{"formula": "TiSi2-type RuAl2", "case": "+2% biaxial strain in the (001) plane, other dimensions held", "xc": "PET-OMAD-S (machine-learned potential)", "strain energy Es [meV per atom]": 12.23, "average in-plane stress (tensile positive) [GPa]": 6.820}
{"formula": "Cs2NaSnOF5", "sg": "I4mm", "xc": "r2SCAN shifted to the HSE06 gap", "RI (long-wavelength limit)": 1.55, "ε∞": 2.40, "refractive index at 589 nm": 1.56, "optical birefringence (λ → ∞)": 0.026, "optical birefringence at 589 nm": 0.028, "constringence": 61}
{"formula": "tetragonal Ca2Cu2CoO2S2", "sg": "I4/mmm", "case": "on the lattice of Sr2Cu2CoO2S2", "xc": "r2SCAN", "theoretical energy gap [eV]": 0.00}
{"formula": "arsenopyrite-type RhSb2", "case": "(010)-oriented surface, outermost layer Sb, subsurface Rh", "xc": "r2SCAN", "E_vac − EF [eV]": 4.68}
{"formula": "rhombohedral Li3Rh3GeO8", "sg": "R-3m", "xc": "r2SCAN shifted to the HSE06 gap", "refractive index perpendicular to the c axis at 589 nm": 2.43, "refractive index n in the crystallographic c direction at λ = 589 nm": 2.10}
{"formula": "Na3Sc2InS6", "sg": "C2/m", "xc": "r2SCAN", "average atomic basin volume of sodium from Bader analysis [Å3]": 9.1, "average atomic basin volume of scandium from Bader analysis [Å3]": 10.2, "average atomic basin volume of indium from Bader analysis [Å3]": 14.9, "average atomic basin volume of sulfur from Bader analysis [Å3]": 30.5}
{"formula": "triclinic ZrS2Br2", "sg": "P-1", "xc": "r2SCAN+rVV10", "Vzz at the Zr nucleus [×10²¹ V/m²]": 1.38, "electric field gradient asymmetry η at the zirconium nucleus": 0.79, "modulus of the zirconium nuclear quadrupole coupling e²Qq/h [MHz]": 5.88, "highest nuclear quadrupole resonance frequency of zirconium [MHz]": 1.61}
{"formula": "tetragonal La2PdCu4Ga3", "sg": "P-4m2", "xc": "r2SCAN", "interband ε2 at 3 eV": 7.8, "interband ε2 at 5 eV": 7.0}
{"formula": "triclinic AgBi2Cl8", "sg": "P-1", "xc": "r2SCAN+rVV10", "elastic modulus c44 [GPa]": 4.8, "elastic modulus c55 [GPa]": 6.7, "elastic modulus c66 [GPa]": 3.6, "elastic modulus c14 [GPa]": 1.9, "elastic modulus c15 [GPa]": 3.9, "elastic modulus c16 [GPa]": 2.6}
{"formula": "monoclinic Ba8Pt4Ag", "sg": "Cm", "xc": "r2SCAN", "intraband plasma frequency [eV]": 1.29, "rms electron group velocity at EF [×10⁵ m/s]": 2.73, "bulk resistivity × electron mean free path [×10⁻¹⁶ Ω m²]": 86.1, "smallest intraband plasma frequency [eV]": 1.08, "largest principal plasma frequency [eV]": 1.51, "resistivity–mean free path product along the best axis [×10⁻¹⁶ Ω m²]": 63.8}
{"formula": "orthorhombic Y6Ir5Au", "sg": "Cmmm", "xc": "r2SCAN", "net spin moment with SOC [μB per formula unit]": 0.90}
{"formula": "NbVSi2As2", "sg": "P4mm", "xc": "r2SCAN", "unscreened intraband plasma energy [eV]": 2.04, "ħω of the lowest plasmon [eV]": 20.51, "opaque-surface solar absorptance α_sol [%]": 50, "visible light transmittance of a 10 nm film [%]": 17, "hyperbolic bandwidth [eV]": 0.00, "absorptive part ε2 of the interband dielectric function averaged from 800 to 2500 nm": 18}
{"formula": "tetragonal YTiIr2Ga", "sg": "I-4m2", "xc": "r2SCAN", "minimum Ir–Ga interatomic distance [Å]": 2.55, "minimum Ti–Ir interatomic distance [Å]": 2.55, "minimum Y–Ir interatomic distance [Å]": 3.10}
{"formula": "tetragonal ZrCuGeP", "sg": "P4/nmm", "case": "(001)-oriented surface, outermost layer 2 Cu, subsurface P and, on the other side, outermost layer P, subsurface Zr", "xc": "r2SCAN", "γ_avg [J m-2]": 1.63, "mean direction-averaged surface stress (tensile positive) [N/m]": 1.2}
{"formula": "orthorhombic RbNiPaS3", "sg": "Cmcm", "xc": "r2SCAN", "CBM effective mass [m0]": 12.00}
{"formula": "monoclinic SiSe2", "sg": "P21/c", "case": "antisite silicon on the selenium sublattice (SiSe), site 4e at 0.49 0.19 0.73", "xc": "HSE06", "(+/2+) CTL above the VBM [eV]": 0.21, "(+/2+) CTL below the CBM [eV]": 3.03, "(0/+) CTL above the VBM [eV]": 0.93, "(0/+) CTL below the CBM [eV]": 2.32, "(-/0) CTL above the VBM [eV]": 2.24, "(-/0) CTL below the CBM [eV]": 1.00}
{"formula": "Ti2AuAl2", "sg": "P4/mbm", "xc": "r2SCAN", "remark": "metallic, and in good metals electrons carry most of the heat", "ratio of bulk modulus to shear modulus": 1.48, "longitudinal speed of sound [km s⁻¹]": 5.89, "shear sound velocity [km s⁻¹]": 3.51, "average sound speed v_avg [km s⁻¹]": 3.88, "Debye temperature [K]": 453, "κL,min [W/m·K]": 1.1}
{"formula": "tetragonal SrLaAu4Sn4", "sg": "P4mm", "case": "1 + 1 superlattice", "xc": "rev-vdW-DF2", "remark": "doubtful: it includes the strain energy of another functional's geometry", "formation energy from the elements [eV per atom]": -0.61}
{"formula": "tetragonal Na6CeO5", "sg": "I4mm", "xc": "r2SCAN", "mean net atomic charge of Na from Bader analysis [e]": 0.84, "mean net atomic charge of Ce from Bader analysis [e]": 2.22, "mean net atomic charge of O from Bader analysis [e]": -1.46}
{"formula": "hexagonal Ti3C2Bi", "sg": "P63/mmc", "xc": "r2SCAN", "rigidity modulus [GPa]": 77.2, "elastic modulus [GPa]": 196, "Poisson's ratio": 0.27, "crystal density [g/cm3]": 7.48, "bulk modulus (K) [GPa]": 141, "AU": 0.26}
{"formula": "rhombohedral FrK2Ag3P2", "sg": "R-3m", "xc": "r2SCAN+rVV10", "distance to the convex hull [meV per atom]": 0.0, "crystal density [g/cm3]": 5.21, "SOC-corrected formation energy [eV per atom]": -0.403}
{"formula": "orthorhombic Sr6AgIn5", "sg": "Cmmm", "xc": "r2SCAN", "elastic modulus c44 [GPa]": 26.1, "elastic modulus c55 [GPa]": 29.4, "elastic modulus c66 [GPa]": 6.2}
{"formula": "monoclinic Eu3VO5(OH)3", "sg": "P21/m", "xc": "r2SCAN", "magnetization M [Bohr magnetons per atom]": 1.27}
{"formula": "tetragonal Cd2OSe", "sg": "I-42d", "xc": "HSE06", "theoretical energy gap [eV]": 0.86}